DFT results

GeO<sub>2</sub>N (P2/m); HSE; theoretical minimum direct energy gap 5.21 eV; bandgap calculated with spin–orbit coupling (SOC) 5.21 eV
orthorhombic potassium magnesium chloride; HSE; theoretical minimum direct energy gap 6.13 eV
Fr<sub>2</sub>PdSe<sub>2</sub> (Immm); HSE; theoretical minimum direct energy gap 2.38 eV; bandgap calculated with spin–orbit coupling (SOC) 1.73 eV; theoretical direct band gap with SOC 2.33 eV
CsLiRuCl<sub>6</sub> (P312); HSE; theoretical minimum direct energy gap 1.82 eV